formula; symmetry; method; mass density [g/cm3]; E_coh [eV per atom]; lab value
fluorite CdF2; Fm-3m; r2SCAN+rVV10; 6.47; 3.56; density 6.39 g/cm³, cohesive energy 3.32 eV per atom (heats of formation)